Sr2SnVO6 in P21/c, (111) surface, ending in O (out of 4 O) over 3 O (out of 4 O) and O, from the bulk band edges / HSE06 hybrid DFT / surface ionization energy 6.30 eV
Sr4MoO6 in C2/c, (001) surface, ending in O over 2 Sr, from the bulk band edges / r2SCAN+U / surface ionization energy 2.19 eV